Computed values

r²SCAN run on MgAl2SiN4 (I-42m), temperature: 300, grain: 20 finished: lattice thermal conductivity along the c axis at 300 K (BTE, r2SCAN) = 119.03 W m⁻¹ K⁻¹